Computed values

tetragonal Fe3 Si8 Tc1 (space group P4/mmm) / DFT-r2SCAN / unit cell volume: 157.0 Å³ / number of formula units Z: 1 / volume per atom: 13.08 Å³
ZrTiIr2 (space group P4/mmm) / DFT-r2SCAN / unit cell volume: 64.76 Å³ / number of formula units Z: 1
cubic Nb6 Rh1 Sn1 (space group Pm-3) / DFT-PBE / unit cell volume: 143.8 Å³ / number of atoms in the cell: 8
MgZrIrIn (space group F-43m) / SCAN / unit cell volume (Z = 4): 281.0 Å³
rhombohedral Be9 Hf1 Mo2 (space group R-3m) / DFT-r2SCAN / unit cell volume (hexagonal axes): 365.8 Å³ / number of formula units Z: 3 / volume per atom: 10.16 Å³
hexagonal Hf2 Mo3 N6 Zr1 (space group P-62m) / TPSS / unit cell volume: 132.6 Å³ / number of atoms in the cell: 12
Li3HSe (space group P63/mmc) / r²SCAN+rVV10 / unit cell volume (Z = 2): 121.7 Å³
TaRu3Si2 (space group P4/mmm) / HISS / unit cell volume (Z = 1): 78.81 Å³
VCoGe (space group P4/nmm) / PET-OMat-S (machine-learned potential) / unit cell volume: 88.15 Å³ / number of atoms in the cell: 6
tetragonal Cu1 F4 Rb1 (space group P42/m) / PBE0 / unit cell volume: 341.5 Å³ / number of atoms in the cell: 12
monoclinic Br2 Cd1 S2 Sn2 (space group C2/m) / r²SCAN+rVV10 / unit cell volume: 393.8 Å³ / number of atoms in the cell: 14
hexagonal titanium carbide (space group P63/mmc) / DFT-PBE / unit cell volume (Z = 2): 48.56 Å³
MgCd3S2Se2 (space group Amm2) / SevenNet-0 (machine-learned potential) / unit cell volume (16 atoms): 436.3 Å³ / volume per atom: 27.27 Å³
trigonal C1 Hf1 Nb1 S1 (space group P-3m1) / DFT-r2SCAN / unit cell volume: 228.6 Å³ / number of formula units Z: 4 / volume per atom: 14.29 Å³
monoclinic Ge1 Pb3 (space group P2/m) / PET-OMAD-S (machine-learned potential) / unit cell volume (8 atoms): 223.5 Å³
monoclinic Al3 As2 Ga1 P2 (space group Pm) / GFN1-xTB (tight binding) / unit cell volume: 174.3 Å³ / number of formula units Z: 1
monoclinic Au1 Ba2 Cd1 Zn4 (space group Pm) / DFT-PBEsol (remark: doubtful: it relaxed to a cell whose proportions differ from the given one's by over 8%) / unit cell volume (Z = 1): 183.0 Å³
cubic C1 Ru6 Ti2 (space group Fm-3m) / PET-MAD-S 1.6 (machine-learned potential) / unit cell volume (Z = 4): 478.8 Å³
hexagonal As1 Mg1 Ru1 (space group P-62m) / r²SCAN+SOC / unit cell volume: 140.2 Å³ / number of atoms in the cell: 9
orthorhombic Cs1 Cu1 K2 S2 (space group Pnnm) / r²SCAN+rVV10 / unit cell volume (12 atoms): 363.1 Å³
monoclinic B9 Ba4 F12 N9 Zr1 (space group C2) / DFT-r2SCAN / unit cell volume: 910.0 Å³ / number of formula units Z: 2 / volume per atom: 13.00 Å³
NiNbAl2 (space group P4/mmm) / r²SCAN+rVV10 / unit cell volume: 57.11 Å³ / number of atoms in the cell: 4
tetragonal ordered RbLiSe0.5Te0.5 (space group P4mm) / DFT-HSE06 / unit cell volume (6 atoms): 177.1 Å³ / volume per atom: 29.51 Å³
tetragonal triiron boride (space group I-42m) / DFT-r2SCAN (remark: doubtful) / unit cell volume: 315.2 Å³ / number of formula units Z: 8
Ir2Rh (space group Immm) / PET-OMAD-S (machine-learned potential) / unit cell volume: 83.09 Å³ / number of atoms in the cell: 6
cubic perovskite NdAlO3 (space group Pm-3m) / MACE-MPA-0 (machine-learned potential) / unit cell volume (5 atoms): 53.78 Å³ / volume per atom: 10.76 Å³
cubic Al1 N4 Nb3 (space group Pm-3m) / DFT-PBE / unit cell volume: 83.99 Å³ / number of formula units Z: 1 / volume per atom: 10.50 Å³
hexagonal titanium aluminide (space group P-6m2) / DFT (LDA) / unit cell volume (Z = 1): 31.54 Å³ / volume per atom: 15.77 Å³
tetragonal Al2 Co3 Ti1 (space group P4/mmm) / DFT-r2SCAN / unit cell volume (6 atoms): 71.86 Å³
monoclinic Co2 Ni4 Pt3 (space group C2/m) / EAM (force field) / unit cell volume: 215.0 Å³ / number of formula units Z: 2
trigonal Al3 Pt2 (space group P-3m1) / MEAM (force field) / unit cell volume: 81.16 Å³ / number of formula units Z: 1
tetragonal Cu1 Li1 O1 (space group I4/mmm) / rev-vdW-DF2 / unit cell volume (Z = 8): 274.8 Å³